Calculated properties

Mg₃Si₂O₅Cl₄ (P31m, no. 157) by r2SCAN+U+rVV10 → volume of the unit cell 209.0 Å³, number of formula units Z 1
PdGe₂ (palladium germanide) (Pnnm, no. 58) by DFT (r2SCAN) → volume of the unit cell 105.5 Å³, number of atoms in the cell 6
Y₂Zn₂Ga intermetallic (C2/m, no. 12) by DFT (r2SCAN) → volume of the unit cell (Z = 4) 426.8 Å³, volume per atom 21.34 Å³
Tm₇Te (thulium telluride) (Cmcm, no. 63) by DFT (r2SCAN) → volume of the unit cell (32 atoms) 933.4 Å³, volume per atom 29.17 Å³